| formula | space group | case | experiment | theory | result |
|---|---|---|---|---|---|
| 1T-SnS<sub>2</sub> | - | - | smallest direct gap = 2.88 eV (CdI2 type (C6), direct transition, optical absorption) | HSE06@PBE | calculated minimum direct energy gap 2.545 eV |
| NaCaSb | P63/mmc | - | - | r2SCAN+rVV10 | static relative permittivity 18 |
| hexagonal InAl<sub>3</sub> | P6<sub>3</sub>/mmc, hexagonal | (0001) surface plane, film thickness 7.7 Å | - | PET-OMAD-S (machine-learned potential) | specific surface energy 0.7 J m-2 |
| orthorhombic TiRuO<sub>4</sub> | Cmmm, orthorhombic | (100) surface plane, film thickness 6.4 Å | - | PET-OMat-S (machine-learned potential) | specific surface energy 0.8 J m-2 |
| monoclinic Ba<sub>3</sub>SrSn<sub>3</sub>Si | Cm, monoclinic | - | - | DFT-PBEsol | net magnetization 0.0 μB per atom |
| Al2TaRu3 | P4/mmm | - | - | LDA+SOC | N(E) within ~0.2 eV of E<sub>F</sub> 0.357 states/eV per atom |
| Pd2SCl2 | I41/amd | - | - | r2SCAN+rVV10 with independent particles and r2SCAN+rVV10's gap | high-frequency dielectric constant ε<sub>∞</sub> in the independent-particle approximation 6.88; spread in the absorption edge across light polarizations 0.19 eV |
| monoclinic Rb<sub>4</sub>PtC<sub>16</sub>Cl<sub>6</sub> | Cm, monoclinic | - | - | r2SCAN+rVV10 | volume per atom 18 Å3/atom |
| trigonal Pb<sub>2</sub>SnS<sub>2</sub>Se | P-3m1, trigonal | - | - | DFT-PBEsol | c<sub>44</sub> 50.55 GPa; Poisson's ratio from the Hill-averaged bulk and shear moduli 0.264; longitudinal sound velocity v<sub>l</sub> (polycrystalline) 3.732 km/s; transverse acoustic velocity v<sub>T</sub> in polycrystalline form 2.113 km/s; Θ<sub>D</sub> (elastic) 236.5 K |
| cubic NaV<sub>7</sub>O<sub>8</sub> | Fm-3m, cubic | - | - | DFT-r2SCAN | density 5.34 g cm⁻³; E<sub>coh</sub> 5.79 eV atom⁻¹; DOS at E<sub>F</sub> 0.68 per eV per atom |
| monoclinic GeClF | P2<sub>1</sub>/c, monoclinic | - | - | r2SCAN+D4 | density 3.14 g cm⁻³ |
| Li6Mo2I9Br3 | P-62m | - | - | r2SCAN+D4 | formation energy from the elements -1.0 eV atom⁻¹ |